DFT-r2SCAN run on Y2Mo3O12 in P-421m finished: unit cell volume = 573.2 Å³, number of formula units Z = 2
DFT-PBE run on Au2CsSc2 in No. 139 finished: unit cell volume = 351.3 Å³, number of formula units Z = 2, volume per atom = 35.13 Å³